Computed values

Crystal  Space group  Method  Cell volume [Å³]  Number of formula units Z  Volume per atom [Å³]
Cd2Si2Bi3Sb  C2  PBEsol+D3(BJ)  485.3  2  30.33